Calculated properties

r²SCAN gives Au4Al5 in P-1 a unit-cell volume of 147.3 Å³, a number of formula units Z of 1 and a volume per atom of 16.36 Å³. PBEsol gives monoclinic AsGaIn2P2 in Cm a unit-cell volume of 292.3 Å³ and a number of formula units Z of 2. r²SCAN gives LiO in P-6m2 a unit-cell volume (4 atoms) of 32.46 Å³. PBE gives orthorhombic O6Pb2SnTi in Pmm2 a unit-cell volume (Z = 1) of 148.9 Å³ and a volume per atom of 14.89 Å³. r2SCAN-L predicts that hexagonal PrPt5 in P6/mmm has a unit-cell volume (6 atoms) of 113.0 Å³. r²SCAN gives Sc2Al3F15 in P-6m2 a unit-cell volume (20 atoms) of 357.4 Å³ and a volume per atom of 17.87 Å³. LDA gives monoclinic GePb4Sn3 in Cm a unit-cell volume of 537.0 Å³ and a number of formula units Z of 2. PBEsol gives hexagonal AgCuEu2P2 in P-6m2 a unit-cell volume (Z = 1) of 118.4 Å³.